Calculated properties

Task: estimate the DFT (r2SCAN) result for AuAlSi2 in Cmc21.
Answer: volume of the unit cell (Z = 40) 3027 Å³

Task: estimate the HISS result for C14 Cr2Ti.
Answer: unit cell volume (12 atoms) 153.8 Å³ and volume per atom 12.81 Å³

Q: What does optB88-vdW give for AlIn2N2Sb in P-3m1, trigonal?
A: The cell volume V (Z = 1) is 98.83 Å³.

Q: What does r2SCAN+rVV10 give for UCe4O8S2 in R-3m, rhombohedral?
A: The volume of the conventional unit cell (hexagonal axes, Z = 3) is 721.4 Å³.

Q: What does DFT (PBEsol) give for AlIn2Sc3N6 in P-3m1, trigonal?
A: The volume of the unit cell (Z = 1) is 133.8 Å³ and the volume per atom is 11.15 Å³.

Q: What does DFT (PBEsol) give for C5Ge2Si5 in Pmm2?
A: The cell volume (12 atoms) is 146.1 Å³.

Task: estimate the rev-vdW-DF2 result for TaSn2ReS8 in P2/m.
Answer: unit cell volume (Z = 1) 260.3 Å³

Task: estimate the r2SCAN+D3(BJ) result for SnPd5Se2 in I4/mmm, tetragonal.
Answer: unit cell volume 285.4 Å³, number of formula units Z 2 and volume per atom 17.84 Å³

Q: What does DFT (LDA) give for Hf4CN3 in Cmmm, orthorhombic?
A: The conventional cell volume (Z = 2) is 181.4 Å³ and the volume per atom is 11.34 Å³.

Q: What does DFT (PBEsol) give for fcc Ir in Fm-3m?
A: The cell volume V is 56.33 Å³ and the number of atoms in the cell is 4.

Q: What does MACE-MPA-0 (machine-learned potential) give for CdNi4Nd in F-43m, cubic?
A: The cell volume V is 363.8 Å³, the number of atoms in the cell is 24 and the volume per atom is 15.16 Å³.

Q: What does DFT (PBEsol) give for Hf2V3Fe in R-3m?
A: The unit-cell volume (hexagonal axes, 18 atoms) is 272.7 Å³ and the volume per atom is 15.15 Å³.

Task: estimate the PET-MAD-S 1.6 (machine-learned potential) result for CaPdAuAg in I-4m2.
Answer: unit cell volume 150.3 Å³ and number of formula units Z 2

Task: estimate the DFT (r2SCAN) result for AlHo3S6 in R3, rhombohedral.
Answer: volume of the conventional unit cell (hexagonal axes, 30 atoms) 681.9 Å³

Q: What does r2SCAN+rVV10 give for Pd2O5S in I-42d, tetragonal?
A: The unit cell volume (32 atoms) is 385.3 Å³ and the volume per atom is 12.04 Å³.

Q: What does DFT (r2SCAN) give for CdK2Cs2P2 in R-3m, rhombohedral?
A: The unit cell volume (hexagonal axes, 21 atoms) is 863.0 Å³.